We ran AMSET without the carriers' screening of phonons (r²SCAN's bands fitted to HSE06's, with spin-orbit coupling) on monoclinic AgCdInS3 (space group Cm) and found that its share of polar phonons in the pure crystal's scattering of holes at 600 K is 84 %, its ratio of the best axis's peak power factor with holes at 600 K by AMSET to the worst axis's at that doping is 100.4, its peak power factor with holes at 600 K by AMSET along the best axis is 17.8 μW/(cm K²), its conductivity with 10¹⁹ holes per cm³ at 600 K by AMSET is 11 S/cm and its mobility with 10¹⁹ holes per cm³ at 600 K by AMSET is 7 cm²/(V s).
When ScNbNi2Pb2 (space group R3m) is calculated with AMSET without the carriers' screening of phonons (r²SCAN's bands fitted to HSE06's, with spin-orbit coupling), the share of polar phonons in the pure crystal's scattering of holes at 600 K is 87 %, the ratio of the best axis's peak power factor with holes at 600 K by AMSET to the worst axis's at that doping is 2.4, the peak power factor with holes at 600 K by AMSET along the best axis is 65.2 μW/(cm K²), the conductivity with 10¹⁹ holes per cm³ at 600 K by AMSET is 58 S/cm and the mobility with 10¹⁹ holes per cm³ at 600 K by AMSET is 33 cm²/(V s).
When orthorhombic SnWO4 (tin tungstate) (space group Pnna) is calculated with AMSET without the carriers' screening of phonons (r²SCAN's bands fitted to HSE06's, with spin-orbit coupling), the share of polar phonons in the pure crystal's scattering of holes at 600 K is 87 %, the ratio of the best axis's peak power factor with holes at 600 K by AMSET to the worst axis's at that doping is 2.4, the peak power factor with holes at 600 K by AMSET along the best axis is 5.1 μW/(cm K²), the conductivity with 10¹⁹ holes per cm³ at 600 K by AMSET is 1 S/cm and the mobility with 10¹⁹ holes per cm³ at 600 K by AMSET is 1 cm²/(V s).
We ran AMSET without the carriers' screening of phonons (r²SCAN's bands fitted to HSE06's, with spin-orbit coupling) on rhombohedral MgHgTe2 (space group R3m) and found that its share of polar phonons in the pure crystal's scattering of holes at 600 K is 95 %, its ratio of the best axis's peak power factor with holes at 600 K by AMSET to the worst axis's at that doping is 2.0, its peak power factor with holes at 600 K by AMSET along the best axis is 10.1 μW/(cm K²), its conductivity with 10¹⁹ holes per cm³ at 600 K by AMSET is 31 S/cm and its mobility with 10¹⁹ holes per cm³ at 600 K by AMSET is 19 cm²/(V s).